Calculated properties

At the HSE06+SOC level, O3 Tl4 in P21/m, #11 shows a ratio of electrical conductivity to relaxation time at 600 K without doping of 6.1e-05 ×10¹⁸ per Ω m s and a ratio of electrical conductivity to relaxation time at 900 K without doping of 0.0058 ×10¹⁸ per Ω m s. According to HSE06+SOC, Bi2 O2 Sr2 Te3 in C2/m, #12 has a ratio of electrical conductivity to relaxation time at 900 K without doping of 0.075 ×10¹⁸ per Ω m s. According to r2SCAN+SOC, As1 Ba1 F1 Zn1 in P4/nmm, #129 (remark: The undoped crystal's own electrons and holes change the coefficient by 10 μV/K or more up to 10¹⁸ per cm³ at 600 K and up to 10¹⁹ at 900 K, and the second set's often at heavier doping and lower temperature too. Those values, of which some even have their sign reversed, hang on the gap, and on giving electrons and holes the same relaxation time. r2SCAN usually makes a gap too narrow. HSE06 gives these bands a gap of 0.91 eV) has a relaxation-time-normalized electrical conductivity of the undoped crystal parallel to the a axis at 300 K of 0.00025 ×10¹⁸ per Ω m s, a relaxation-time-normalized electrical conductivity of the undoped crystal parallel to the a axis at 600 K of 0.081 ×10¹⁸ per Ω m s, a relaxation-time-normalized electrical conductivity of the undoped crystal parallel to the a axis at 900 K of 0.70 ×10¹⁸ per Ω m s, an intrinsic c-axis conductivity per unit relaxation time (σ_c/τ) at T = 300 K of 9.8e-06 ×10¹⁸ per Ω m s, an intrinsic c-axis conductivity per unit relaxation time (σ_c/τ) at T = 600 K of 0.0022 ×10¹⁸ per Ω m s and an intrinsic c-axis conductivity per unit relaxation time (σ_c/τ) at T = 900 K of 0.014 ×10¹⁸ per Ω m s. At the HSE06+SOC level, Cd3O2S in Cc shows an undoped electrical conductivity over relaxation time along the best-conducting direction at 600 K of 9.5e-05 ×10¹⁸ per Ω m s, an undoped electrical conductivity over relaxation time along the best-conducting direction at 900 K of 0.0075 ×10¹⁸ per Ω m s, an undoped σ/τ along the second-best conducting axis at 600 K of 8.1e-05 ×10¹⁸ per Ω m s, an undoped σ/τ along the second-best conducting axis at 900 K of 0.0067 ×10¹⁸ per Ω m s, a smallest eigenvalue of the σ/τ tensor at zero doping and 600 K of 8e-05 ×10¹⁸ per Ω m s and a smallest eigenvalue of the σ/τ tensor at zero doping and 900 K of 0.0066 ×10¹⁸ per Ω m s. According to r2SCAN+SOC, MgSb4Te7 in P-3m1 (remark: The undoped crystal's own electrons and holes change the coefficient by 10 μV/K or more up to 10¹⁸ per cm³ at 300 K, up to 10¹⁹ at 600 K and up to 10²⁰ at 900 K, and the second set's often at heavier doping and lower temperature too. Those values, of which some even have their sign reversed, hang on the gap, and on giving electrons and holes the same relaxation time. r2SCAN can close a real gap. HSE06 gives these bands a gap of 0.12 eV) has a ratio of electrical conductivity to relaxation time at 300 K without doping of 0.31 ×10¹⁸ per Ω m s, a ratio of electrical conductivity to relaxation time at 600 K without doping of 0.93 ×10¹⁸ per Ω m s and a ratio of electrical conductivity to relaxation time at 900 K without doping of 1.7 ×10¹⁸ per Ω m s. At the r2SCAN+SOC level, ordered Cd0.5Zn0.5Te0.75Se0.25 in C2, #5 shows an undoped electrical conductivity over relaxation time along the best-conducting direction at 600 K of 4.8e-05 ×10¹⁸ per Ω m s, an undoped electrical conductivity over relaxation time along the best-conducting direction at 900 K of 0.0036 ×10¹⁸ per Ω m s, an undoped σ/τ along the second-best conducting axis at 600 K of 4.5e-05 ×10¹⁸ per Ω m s, an undoped σ/τ along the second-best conducting axis at 900 K of 0.0035 ×10¹⁸ per Ω m s, a smallest eigenvalue of the σ/τ tensor at zero doping and 600 K of 4.2e-05 ×10¹⁸ per Ω m s and a smallest eigenvalue of the σ/τ tensor at zero doping and 900 K of 0.0033 ×10¹⁸ per Ω m s. At the HSE06+SOC level, Ga2 Ta3 in P4/mbm, #127 shows a relaxation-time-normalized electrical conductivity of the undoped crystal parallel to the a axis at 300 K of 190 ×10¹⁸ per Ω m s, a relaxation-time-normalized electrical conductivity of the undoped crystal parallel to the a axis at 600 K of 190 ×10¹⁸ per Ω m s, a relaxation-time-normalized electrical conductivity of the undoped crystal parallel to the a axis at 900 K of 190 ×10¹⁸ per Ω m s, an intrinsic c-axis conductivity per unit relaxation time (σ_c/τ) at T = 300 K of 540 ×10¹⁸ per Ω m s, an intrinsic c-axis conductivity per unit relaxation time (σ_c/τ) at T = 600 K of 530 ×10¹⁸ per Ω m s and an intrinsic c-axis conductivity per unit relaxation time (σ_c/τ) at T = 900 K of 520 ×10¹⁸ per Ω m s. At the r2SCAN+SOC level, Ca2CrN3 in P-1 (remark: The undoped crystal's own electrons and holes change the coefficient by 10 μV/K or more up to 10¹⁹ per cm³ at 900 K, and the second set's often at heavier doping and lower temperature too. Those values, of which some even have their sign reversed, hang on the gap, and on giving electrons and holes the same relaxation time. r2SCAN usually makes a gap too narrow. HSE06 gives these bands a gap of 2.04 eV) shows a ratio of electrical conductivity to relaxation time at 600 K without doping of 0.00067 ×10¹⁸ per Ω m s and a ratio of electrical conductivity to relaxation time at 900 K without doping of 0.028 ×10¹⁸ per Ω m s. According to r2SCAN+SOC, indium monofluoride in P4/nmm, #129 (remark: The undoped crystal's own electrons and holes change the coefficient by 10 μV/K or more up to 10²¹ per cm³ at 300 K, up to 10²¹ at 600 K and up to 10²¹ at 900 K, and the second set's often at heavier doping and lower temperature too. Those values, of which some even have their sign reversed, hang on the overlap, and on giving electrons and holes the same relaxation time. r2SCAN can close a real gap. HSE06 gives these bands no gap) has a relaxation-time-normalized electrical conductivity of the undoped crystal parallel to the a axis at 300 K of 120 ×10¹⁸ per Ω m s, a relaxation-time-normalized electrical conductivity of the undoped crystal parallel to the a axis at 600 K of 120 ×10¹⁸ per Ω m s, a relaxation-time-normalized electrical conductivity of the undoped crystal parallel to the a axis at 900 K of 130 ×10¹⁸ per Ω m s, an intrinsic c-axis conductivity per unit relaxation time (σ_c/τ) at T = 300 K of 71 ×10¹⁸ per Ω m s, an intrinsic c-axis conductivity per unit relaxation time (σ_c/τ) at T = 600 K of 72 ×10¹⁸ per Ω m s and an intrinsic c-axis conductivity per unit relaxation time (σ_c/τ) at T = 900 K of 72 ×10¹⁸ per Ω m s. At the r2SCAN+SOC level, ordered Sr3Sb0.5P1.5 in P21/m, #11 (remark: The undoped crystal's own electrons and holes change the coefficient by 10 μV/K or more up to 10¹⁸ per cm³ at 900 K, and the second set's often at heavier doping and lower temperature too. Those values hang on the gap, and on giving electrons and holes the same relaxation time. r2SCAN usually makes a gap too narrow. HSE06 gives these bands a gap of 1.28 eV) shows a ratio of electrical conductivity to relaxation time at 600 K without doping of 0.00016 ×10¹⁸ per Ω m s and a ratio of electrical conductivity to relaxation time at 900 K without doping of 0.011 ×10¹⁸ per Ω m s. According to HSE06+SOC, ordered CdSe0.5S0.5 in P3m1, #156 has a relaxation-time-normalized electrical conductivity of the undoped crystal parallel to the a axis at 900 K of 0.00018 ×10¹⁸ per Ω m s and an intrinsic c-axis conductivity per unit relaxation time (σ_c/τ) at T = 900 K of 0.00017 ×10¹⁸ per Ω m s. According to r2SCAN+SOC, ordered ZnTe0.25Se0.5S0.25 in I-42m, #121 has a ratio of electrical conductivity to relaxation time at 900 K without doping of 7.2e-05 ×10¹⁸ per Ω m s. According to r2SCAN+SOC, Sb2SeS2 in C2/m (remark: The undoped crystal's own electrons and holes change the coefficient by 10 μV/K or more up to 10¹⁸ per cm³ at 900 K, and the second set's often at heavier doping and lower temperature too. Those values hang on the gap, and on giving electrons and holes the same relaxation time. r2SCAN usually makes a gap too narrow. HSE06 gives these bands a gap of 1.36 eV) has a ratio of electrical conductivity to relaxation time at 600 K without doping of 0.00026 ×10¹⁸ per Ω m s and a ratio of electrical conductivity to relaxation time at 900 K without doping of 0.015 ×10¹⁸ per Ω m s. According to r2SCAN+SOC, ordered Hg0.25Cd0.75S in Pmn21, #31 has a ratio of electrical conductivity to relaxation time at 900 K without doping of 0.0050 ×10¹⁸ per Ω m s. According to HSE06+SOC, Bi1 In1 S1 in C2/m, #12 has an undoped electrical conductivity over relaxation time along the best-conducting direction at 300 K of 0.0014 ×10¹⁸ per Ω m s, an undoped electrical conductivity over relaxation time along the best-conducting direction at 600 K of 0.21 ×10¹⁸ per Ω m s, an undoped electrical conductivity over relaxation time along the best-conducting direction at 900 K of 1.4 ×10¹⁸ per Ω m s, an undoped σ/τ along the second-best conducting axis at 300 K of 0.00080 ×10¹⁸ per Ω m s, an undoped σ/τ along the second-best conducting axis at 600 K of 0.11 ×10¹⁸ per Ω m s and an undoped σ/τ along the second-best conducting axis at 900 K of 0.69 ×10¹⁸ per Ω m s. At the HSE06+SOC level, Ca1 Ge1 Mg1 in P-62m, #189 shows a ratio of electrical conductivity to relaxation time at 300 K without doping of 0.0058 ×10¹⁸ per Ω m s, a ratio of electrical conductivity to relaxation time at 600 K without doping of 0.18 ×10¹⁸ per Ω m s and a ratio of electrical conductivity to relaxation time at 900 K without doping of 0.85 ×10¹⁸ per Ω m s. According to HSE06+SOC, Ge5Te4Se in C2/m has a smallest eigenvalue of the σ/τ tensor at zero doping and 900 K of 2.4 ×10¹⁸ per Ω m s. According to r2SCAN+SOC, ordered InSe0.5S0.5 in P3m1, #156 (remark: The undoped crystal's own electrons and holes change the coefficient by 10 μV/K or more up to 10¹⁸ per cm³ at 900 K, and the second set's often at heavier doping and lower temperature too. Those values hang on the gap, and on giving electrons and holes the same relaxation time. r2SCAN usually makes a gap too narrow. HSE06 gives these bands a gap of 1.04 eV) has a relaxation-time-normalized electrical conductivity of the undoped crystal parallel to the a axis at 600 K of 0.0020 ×10¹⁸ per Ω m s, a relaxation-time-normalized electrical conductivity of the undoped crystal parallel to the a axis at 900 K of 0.049 ×10¹⁸ per Ω m s, an intrinsic c-axis conductivity per unit relaxation time (σ_c/τ) at T = 600 K of 0.0018 ×10¹⁸ per Ω m s and an intrinsic c-axis conductivity per unit relaxation time (σ_c/τ) at T = 900 K of 0.041 ×10¹⁸ per Ω m s. According to HSE06+SOC, Pt1 Si1 Zr1 in Pnma, #62 has a relaxation-time-normalized electrical conductivity of the undoped crystal parallel to the a axis at 300 K of 14 ×10¹⁸ per Ω m s, a relaxation-time-normalized electrical conductivity of the undoped crystal parallel to the a axis at 600 K of 16 ×10¹⁸ per Ω m s, a relaxation-time-normalized electrical conductivity of the undoped crystal parallel to the a axis at 900 K of 19 ×10¹⁸ per Ω m s, a conductivity-to-relaxation-time ratio (undoped, b direction, 300 K) of 30 ×10¹⁸ per Ω m s, a conductivity-to-relaxation-time ratio (undoped, b direction, 600 K) of 36 ×10¹⁸ per Ω m s and a conductivity-to-relaxation-time ratio (undoped, b direction, 900 K) of 44 ×10¹⁸ per Ω m s. At the HSE06+SOC level, chalcopyrite BeSnP2 shows a ratio of electrical conductivity to relaxation time at 900 K without doping of 0.00043 ×10¹⁸ per Ω m s. According to r2SCAN+SOC, As1 Cu1 Si1 Zr1 in P4/nmm, #129 (remark: The undoped crystal's own electrons and holes change the coefficient by 10 μV/K or more up to 10²¹ per cm³ at 300 K, up to 10²¹ at 600 K and up to 10²¹ at 900 K, and the second set's often at heavier doping and lower temperature too. Those values, of which some even have their sign reversed, hang on the overlap, and on giving electrons and holes the same relaxation time. r2SCAN can close a real gap. HSE06 gives these bands no gap) has a relaxation-time-normalized electrical conductivity of the undoped crystal parallel to the a axis at 300 K of 290 ×10¹⁸ per Ω m s, a relaxation-time-normalized electrical conductivity of the undoped crystal parallel to the a axis at 600 K of 290 ×10¹⁸ per Ω m s, a relaxation-time-normalized electrical conductivity of the undoped crystal parallel to the a axis at 900 K of 280 ×10¹⁸ per Ω m s, an intrinsic c-axis conductivity per unit relaxation time (σ_c/τ) at T = 300 K of 87 ×10¹⁸ per Ω m s, an intrinsic c-axis conductivity per unit relaxation time (σ_c/τ) at T = 600 K of 88 ×10¹⁸ per Ω m s and an intrinsic c-axis conductivity per unit relaxation time (σ_c/τ) at T = 900 K of 90 ×10¹⁸ per Ω m s. According to r2SCAN+SOC, thorium diarsenide in Pnma, #62 (remark: The undoped crystal's own electrons and holes change the coefficient by 10 μV/K or more up to 10²⁰ per cm³ at 300 K, up to 10²⁰ at 600 K and up to 10²⁰ at 900 K, and the second set's often at heavier doping and lower temperature too. Those values hang on the overlap, and on giving electrons and holes the same relaxation time. r2SCAN can close a real gap. HSE06 gives these bands no gap) has an intrinsic c-axis conductivity per unit relaxation time (σ_c/τ) at T = 300 K of 5.5 ×10¹⁸ per Ω m s, an intrinsic c-axis conductivity per unit relaxation time (σ_c/τ) at T = 600 K of 8.1 ×10¹⁸ per Ω m s and an intrinsic c-axis conductivity per unit relaxation time (σ_c/τ) at T = 900 K of 12 ×10¹⁸ per Ω m s. At the HSE06+SOC level, monoclinic silver carbonate shows an undoped electrical conductivity over relaxation time along the best-conducting direction at 900 K of 0.00014 ×10¹⁸ per Ω m s and an undoped σ/τ along the second-best conducting axis at 900 K of 8.8e-05 ×10¹⁸ per Ω m s. At the HSE06+SOC level, Cs1 Ge1 S5 Ta1 in P-1, #2 shows an undoped electrical conductivity over relaxation time along the best-conducting direction at 900 K of 0.00092 ×10¹⁸ per Ω m s, an undoped σ/τ along the second-best conducting axis at 900 K of 0.00016 ×10¹⁸ per Ω m s and a smallest eigenvalue of the σ/τ tensor at zero doping and 900 K of 7.8e-05 ×10¹⁸ per Ω m s.